Simulation summary

Within DFT (r2SCAN), zirconium beryllium phosphide (ZrBe2P2) in P63/mmc, no. 194 is found to have an E_f of -0.72 eV/atom. Within r²SCAN+rVV10, Pb2PaO4Cl in P4/mmm, no. 123 is found to have an E_f of -2.57 eV/atom. Within DFT (r2SCAN), TcO(SO4) in C2/c, no. 15 is found to have an E_f of -1.36 eV/atom. Within DFT (r2SCAN), tetragonal Na3PS4 in P-421c is found to have an E_f of -1.06 eV/atom. chalcopyrite TlAgSe2 was studied in DFT (r2SCAN), where its E_f equals -0.25 eV/atom. Within r²SCAN+U, lithium iron fluoride (LiFe2F6) in P1, no. 1 is found to have an E_f of -2.71 eV/atom. titanium tungsten silicide (Ti4WSi3) in I4/mcm, no. 140 was studied in DFT-PBE, where its E_f equals -0.70 eV/atom. rubidium lutetium selenide (RbLuSe2) in R-3m, no. 166 was studied in DFT-PBE, where its E_f equals -1.68 eV/atom.